Calculated properties

compound; symmetry; method; result
hexagonal BaSn₃O₄; P6̄2c; AK13; "average high-frequency dielectric constant 4.982; direction-averaged n(0) 2.232"
tetragonal Mg₄ZnS₄Te; I4̄; DFT-r2SCAN; "average high-frequency dielectric constant 4.407; direction-averaged n(0) 2.099; signed birefringence (n_ε − n_ω) -0.002"